First-principles data

crystal & symmetry & system & method & remark & result & experiment \\
\hline
MgCd4Te5 & R3m & - & GW (G₀W₀@r2SCAN) & - & calculated minimum direct energy gap 2.03 eV; QP weight at the VBM 0.78; spectral weight of the quasiparticle peak at the CBM 0.80; calculated fundamental gap including spin–orbit effects 1.78 eV; calculated SOC-corrected minimum direct gap 1.78 eV & - \\
LaIrAs$_{2}$ & R-3m & - & r²SCAN & - & N(E$_{F}$) with SOC 0.002 per eV per atom & - \\
PtIn$_{2}$ & C2/m & - & r²SCAN & - & shortest Pt–In distance 2.74 Å & - \\
cubic iron disulfide & - & - & r²SCAN & - & band center of the strongest IR absorption 402 1/cm; absolute infrared intensity of the most intense band 1086 km/mol; combined IR intensity of all vibrational modes 1213 km/mol; maximum polar LO phonon wavenumber 440 1/cm & - \\
YGaTeO6 & P-31c & - & r²SCAN & - & principal EFG component V$_{zz}$ at the Te site 2.26 ×10²¹ V/m²; EFG asymmetry (Te) 0.00; principal EFG component V$_{zz}$ at the O site 9.83 ×10²¹ V/m²; EFG asymmetry (O) 0.77; magnitude of C$_{Q}$(O) 6.09 MHz; O NQR frequency ν$_{NQR}$ (highest line) 1.67 MHz & - \\
MnSiO$_{3}$ (manganese metasilicate) & C2/c & - & HSE & - & calculated minimum direct energy gap 4.21 eV; density ρ 3.70 g/cm3; energy relative to competing phases 6 meV atom⁻¹ & MnSiO3 (rhodonite, P-1): density 3.6 g/cm³ (specific gravity, natural gem mineral) \\
glassy LaO (atomic ratio La:O = 40:60) & - & Zn$_\text{La}$, mean across sites & r²SCAN & the same calculation in HSE06 failed its lab check; a learned potential made the glass & acceptor ionization energy (0/-) 0.16 eV & - \\
TaCu4Al3 & P4/mmm & - & GGA-PBEsol & - & formation energy per atom -0.17 eV atom⁻¹ & - \\